compound; space group; functional; result
BiCuO2; No. 28; r²SCAN+rVV10; "unit cell volume 130.3 Å³; number of atoms in the cell 8"
dicobalt carbide (Co2C); No. 58; r2SCAN; "unit cell volume 53.24 Å³; number of atoms in the cell 6"
thorium monoantimonide (ThSb); No. 225; r2SCAN; "unit cell volume 259.1 Å³; number of formula units Z 4"
Ce2TlK3S6; No. 12; r²SCAN+rVV10; unit cell volume (24 atoms) 665.0 Å³
Zn2Ba2AsPO; No. 8; r2SCAN; "unit cell volume 310.0 Å³; number of atoms in the cell 14"
silver gallium ditelluride (AgGaTe2); No. 115; r²SCAN+rVV10; "unit cell volume 120.7 Å³; number of formula units Z 1"
NaSi13C12H9; No. 1; r2SCAN; "unit cell volume 411.6 Å³; number of atoms in the cell 35"
Tl6ReCl12; R-3; r²SCAN+rVV10; unit cell volume (hexagonal axes, Z = 3) 1662 Å³
AlNb2Ta; No. 123; MS0; "unit cell volume (Z = 1) 68.70 Å³; volume per atom 17.18 Å³"
Sn2SiGe5; No. 8; PET-MAD-S 1.6 (machine-learned potential); "unit cell volume 405.5 Å³; number of formula units Z 2"
TlCr2V3S8; Cm; r2SCAN; unit cell volume (Z = 2) 517.4 Å³
magnesium difluoride (MgF2); No. 87; r2SCAN; unit cell volume (24 atoms) 321.8 Å³
VW2TiC2; No. 6; optB88-vdW; unit cell volume (Z = 1) 72.99 Å³
AuCd2GaS4; I-42m; HSE06; unit cell volume (16 atoms) 373.8 Å³
YSc2N3; P21/m; r2SCAN; "unit cell volume 149.8 Å³; number of atoms in the cell 12"
Fe3Pt2Si2; No. 12; PBEsol; unit cell volume (Z = 2) 174.3 Å³
MgCaCl4; No. 164; r²SCAN+rVV10; "unit cell volume 148.4 Å³; number of atoms in the cell 6"
Ag2TeI6; R-3; r²SCAN+rVV10; unit cell volume (hexagonal axes, 27 atoms) 961.2 Å³
HgSO4; F-43m; MACE-MPA-0+D3(BJ) (machine-learned potential); unit cell volume (Z = 4) 625.1 Å³
AlAuSe2; No. 122; r2SCAN; "unit cell volume 386.6 Å³; number of atoms in the cell 16; volume per atom 24.17 Å³"
yttrium monoaluminate (YAlO3); No. 74; HSE06; unit cell volume (Z = 4) 201.5 Å³
Be2YNbSi2; P-3m1; MACE-MPA-0 (machine-learned potential); unit cell volume (6 atoms) 89.48 Å³
InB2Al3N6; No. 1; LDA; "unit cell volume (12 atoms) 117.4 Å³; volume per atom 9.786 Å³"
C24H24Cu2N6O12; P-1; r²SCAN+rVV10; "unit cell volume 606.6 Å³; number of formula units Z 1; volume per atom 8.920 Å³"